First-principles data

- LaZnAl3 (I4mm): linear response in r²SCAN electron-phonon coupling strength 0.25
- Sc5As4S (Immm): linear response in r²SCAN electron-phonon coupling strength 0.16